Computed values

According to HSE06, a neutral hydrogen interstitial in RbHS [P2_1/m] (36-atom cell) has a calculated widest gap in the density of states around EF of 4.214 eV and a calculated energy gap between occupied and unoccupied states of 0.000 eV.

At the HSE06 level, K2H4CdCr2O10 [P-1] shows a calculated widest gap in the density of states around EF of 4.311 eV and a calculated energy gap between occupied and unoccupied states of 4.311 eV.

At the HSE06 level, a platinum dopant on a gold site in Cs5AuO2Se [P4/mmm] (1 in 4) (remark: doubtful) shows a calculated widest gap in the density of states around EF of 1.573 eV.

According to LDA, Bi4STe5 [P1] has a calculated widest gap in the density of states around EF of 0.395 eV and a calculated energy gap between occupied and unoccupied states of 0.395 eV.

According to Hartree-Fock, a tellurium dopant on a tantalum site in trirutile Ta2VO6 (1 in 8) (remark: not the ground state; doubtful: the moment doesn't fit the electron count, so bands are partly filled on this k-mesh) has a calculated widest gap in the density of states around EF of 5.040 eV and a calculated energy gap between occupied and unoccupied states of 0.000 eV.

According to r²SCAN+D3(BJ), a neutral Sb vacancy (site 2 of 2) in ScBiSb2Te6 [Cm] (30-atom cell) has a calculated widest gap in the density of states around EF of 0.938 eV and a calculated energy gap between occupied and unoccupied states of 0.000 eV.

According to PBEsol, NaMg2InSe4 [I-42m] has a calculated widest gap in the density of states around EF of 1.941 eV and a calculated energy gap between occupied and unoccupied states of 1.941 eV.

At the HSE06 level, Rb2KTlBr4 [P2/m] shows a calculated widest gap in the density of states around EF of 4.723 eV and a calculated energy gap between occupied and unoccupied states of 4.723 eV.

According to HSE06, a phosphorus dopant on a bismuth site in rhombohedral double perovskite Ba2BiSbO6 (1 in 4) has a calculated widest gap in the density of states around EF of 2.443 eV and a calculated energy gap between occupied and unoccupied states of 2.443 eV.

At the DD-r²SCANH level, a silver dopant on a magnesium site in Rb2MgMnF6 [P4/mmm] (1 in 4) (remark: not the ground state) shows a calculated widest gap in the density of states around EF of 5.345 eV, a calculated energy gap between occupied and unoccupied states of 1.418 eV, a total magnetization of the cell of 19 μ_B and a largest single-site spin moment (m_max) of 4.314 μ_B.

At the HSE06 level, InGaTe3 [P1] shows a calculated widest gap in the density of states around EF of 1.047 eV and a calculated energy gap between occupied and unoccupied states of 1.047 eV.

According to HSE06, Cd2SSe [R3m] has a calculated widest gap in the density of states around EF of 1.550 eV and a calculated energy gap between occupied and unoccupied states of 1.550 eV.

According to HSE06, a sulfur dopant on an oxygen site (next to 1 Cd and 3 Zn) in CdZn5O6 [C222] (1 in 12) has a calculated widest gap in the density of states around EF of 1.766 eV and a calculated energy gap between occupied and unoccupied states of 1.766 eV.

According to optB88-vdW, BiSeO [I4/mmm] has a calculated widest gap in the density of states around EF of 0.275 eV and a calculated energy gap between occupied and unoccupied states of 0.275 eV.

At the HSE12 level, Mg3BN3 [P4/mmm] shows a calculated widest gap in the density of states around EF of 1.719 eV and a calculated energy gap between occupied and unoccupied states of 1.719 eV.